crystal  symmetry  case  functional  result
MgTe  #216  uniaxially strained by -4.5% along [111]  mBJ  50th-percentile optical transition energy 5.754 eV
AlGa$_{4}$InN$_{6}$  #143  -  GGA-PBEsol  50th-percentile optical transition energy 7.089 eV; harmonic average of the effective mass of holes over crystal directions 0.426 m_e
VBiO$_{4}$  #63  -  DD-r2SCANH  50th-percentile optical transition energy 7.862 eV
YNaSSe  #160  shear strain of +3% between the [0001] and [1-100] directions  HSE06+BSE  50th-percentile optical transition energy 5.649 eV
AgBC$_{4}$N$_{4}$  #215  +1.6% equibiaxial strain in (001)  GGA-PBEsol  50th-percentile optical transition energy 7.561 eV; elastic strain energy 0.372 meV atom⁻¹; half-trace of the in-plane stress tensor (compression negative) 0.225 GPa